Simulation summary

[PBEsol+DMFT] rhombohedral Mo3Si4C7 in R3m, rhombohedral, 7.5 GPa: largest lasting moment of a d shell in the paramagnet = 0.182 μB, largest instantaneous moment of a d shell = 1.741 μB, mass enhancement of the quasiparticles = 1.119
[PBEsol+DMFT] Cs4CrGeBr12 in R-3m, -3% uniaxial strain along [0001]: largest lasting moment of a d shell in the paramagnet = 2.996 μB, largest instantaneous moment of a d shell = 3.251 μB
[PBEsol+DMFT] MnPd2Ga in I4/mmm: largest lasting moment of a d shell in the paramagnet = 3.813 μB, largest instantaneous moment of a d shell = 3.916 μB
[PBEsol+DMFT] orthorhombic ordered Ta3W0.5Mo0.5 in Fmmm, orthorhombic: largest lasting moment of a d shell in the paramagnet = 0.104 μB, largest instantaneous moment of a d shell = 1.722 μB, mass enhancement of the quasiparticles = 1.015
[PBEsol+DMFT] NaCuI6 in P-1: largest lasting moment of a d shell in the paramagnet = 0.000 μB, largest instantaneous moment of a d shell = 0.337 μB
[PBEsol+DMFT] tetragonal iron oxyfluoride (FeOF) in P4_12_12, tetragonal (remark: not the ground state): largest lasting moment of a d shell in the paramagnet = 4.742 μB, largest instantaneous moment of a d shell = 4.766 μB
[PBEsol+DMFT] orthorhombic Sr2Ca2NiCo3 in Pmm2, orthorhombic, 1/1 superlattice: largest lasting moment of a d shell in the paramagnet = 0.816 μB, largest instantaneous moment of a d shell = 1.484 μB, mass enhancement of the quasiparticles = 2.372
[PBEsol+DMFT] cubic MnIr2Zn in Fm-3m, cubic (remark: not the ground state): largest lasting moment of a d shell in the paramagnet = 3.202 μB, largest instantaneous moment of a d shell = 3.440 μB
[PBEsol+DMFT] TaFe2Ga in Fm-3m: largest lasting moment of a d shell in the paramagnet = 0.106 μB, largest instantaneous moment of a d shell = 1.654 μB, mass enhancement of the quasiparticles = 1.392
[PBEsol+DMFT] orthorhombic Ni3Sb2 in Ibam, orthorhombic, +2% biaxial strain in (001), no Poisson relaxation: largest lasting moment of a d shell in the paramagnet = 0.054 μB, largest instantaneous moment of a d shell = 0.982 μB, mass enhancement of the quasiparticles = 1.316
[PBEsol+DMFT] tetragonal Fe4PtNi3 in P4/mmm, tetragonal, zinc substitutional on nickel (site 1 of 3), 1 in every 12 substituted: largest lasting moment of a d shell in the paramagnet = 2.335 μB, largest instantaneous moment of a d shell = 2.648 μB
[PBEsol+DMFT] tetragonal NbAu3 in P4/mmm, tetragonal: largest lasting moment of a d shell in the paramagnet = 0.129 μB, largest instantaneous moment of a d shell = 1.766 μB, mass enhancement of the quasiparticles = 1.101
[PBEsol+DMFT] monoclinic PdPtCu2O4 in P2/m, monoclinic, [001] axis strained uniaxially by -1%: largest lasting moment of a d shell in the paramagnet = 0.555 μB, largest instantaneous moment of a d shell = 0.972 μB, mass enhancement of the quasiparticles = 2.051
[PBEsol+DMFT] orthorhombic ZrNb2VN4 in Pmm2, orthorhombic: largest lasting moment of a d shell in the paramagnet = 0.242 μB, largest instantaneous moment of a d shell = 1.720 μB
[PBEsol+DMFT] tetragonal LaCo12 in I4/mmm, tetragonal: largest lasting moment of a d shell in the paramagnet = 0.954 μB, largest instantaneous moment of a d shell = 1.669 μB, mass enhancement of the quasiparticles = 2.574
[PBEsol+DMFT] trigonal RbCrVCl6 in P-31c, trigonal, +1.5% biaxial strain in (0001), no Poisson relaxation: largest lasting moment of a d shell in the paramagnet = 3.004 μB, largest instantaneous moment of a d shell = 3.127 μB
[PBEsol+DMFT] Co2Ni3Pt3Al4 in Pm, 1 + 1 superlattice: largest lasting moment of a d shell in the paramagnet = 0.552 μB, largest instantaneous moment of a d shell = 1.518 μB, mass enhancement of the quasiparticles = 1.615
[PBEsol+DMFT] orthorhombic SrRuAl2 in Cmcm, orthorhombic: largest lasting moment of a d shell in the paramagnet = 0.087 μB, largest instantaneous moment of a d shell = 1.351 μB, mass enhancement of the quasiparticles = 1.069
[PBEsol+DMFT] monoclinic LaYFe2CGe2 in Cm, monoclinic: largest lasting moment of a d shell in the paramagnet = 0.209 μB, largest instantaneous moment of a d shell = 1.755 μB, mass enhancement of the quasiparticles = 1.237
[PBEsol+DMFT] orthorhombic TaNbAsP in Imm2, orthorhombic: largest lasting moment of a d shell in the paramagnet = 0.000 μB, largest instantaneous moment of a d shell = 1.719 μB, mass enhancement of the quasiparticles = 1.046
[PBEsol+DMFT] Co3Zn in R-3m: largest lasting moment of a d shell in the paramagnet = 0.686 μB, largest instantaneous moment of a d shell = 1.579 μB, mass enhancement of the quasiparticles = 2.087
[PBEsol+DMFT] tetragonal SrLaNiO4(100) slab in I4mm, tetragonal, 7.6 Å thick layer: largest lasting moment of a d shell in the paramagnet = 1.161 μB, largest instantaneous moment of a d shell = 1.510 μB
[PBEsol+DMFT] Rh2NiSn in Fm-3m: largest lasting moment of a d shell in the paramagnet = 0.744 μB, largest instantaneous moment of a d shell = 1.153 μB
[PBEsol+DMFT] cubic TaRh2Cu in Fm-3m, cubic: largest lasting moment of a d shell in the paramagnet = 0.017 μB, largest instantaneous moment of a d shell = 1.214 μB, mass enhancement of the quasiparticles = 1.056
[PBEsol+DMFT] RuCuAl4 in R-3m: largest lasting moment of a d shell in the paramagnet = 0.056 μB, largest instantaneous moment of a d shell = 1.341 μB, mass enhancement of the quasiparticles = 1.052
[PBEsol+DMFT] CrPd4Au4 in I4/mmm (remark: not the ground state): largest lasting moment of a d shell in the paramagnet = 4.400 μB, largest instantaneous moment of a d shell = 4.476 μB
[PBEsol+DMFT] rhombohedral RbScTl2Cl6 in R3, rhombohedral, nickel substitutional on thallium (site 1 of 2), 1 in every 6 substituted: largest lasting moment of a d shell in the paramagnet = 0.987 μB, largest instantaneous moment of a d shell = 1.020 μB
[PBEsol+DMFT] orthorhombic ordered Hf1.5Ti0.5Fe in Amm2, orthorhombic: largest lasting moment of a d shell in the paramagnet = 0.445 μB, largest instantaneous moment of a d shell = 1.693 μB, mass enhancement of the quasiparticles = 1.347
[PBEsol+DMFT] orthorhombic MnPd2PtO6 in Cmmm, orthorhombic, under biaxial strain of +1.5% in the (001) plane: largest lasting moment of a d shell in the paramagnet = 4.764 μB, largest instantaneous moment of a d shell = 4.790 μB